## BInN$_2$ (P$\bar{4}$m2)
GGA-PBEsol results
minimum optical phonon frequency ω$_{min}$ at the Γ point (imaginary modes negative): 242.6 cm^-1

## α-titanium, at p = 10 GPa
GGA-PBE results
minimum optical phonon frequency ω$_{min}$ at the Γ point (imaginary modes negative): 125.2 cm^-1

## NTaTi (P3m1)
GGA-PBEsol results
minimum optical phonon frequency ω$_{min}$ at the Γ point (imaginary modes negative): 165.2 cm^-1
phonon-limited basal-plane resistivity at 300 K: 24.75 micro-ohm cm
300 K lattice-scattering resistivity along c: 15.70 micro-ohm cm
dimensionless electron–phonon coupling λ$_{el}$-ph: 0.200
average distance an electron travels between collisions at 300 K: 12.22 nm

## Zr2Ag (I4/mmm), +1.5% biaxial strain in the (001) plane
PET-OMat-S (machine-learned potential) results
minimum optical phonon frequency ω$_{min}$ at the Γ point (imaginary modes negative): 107.5 cm^-1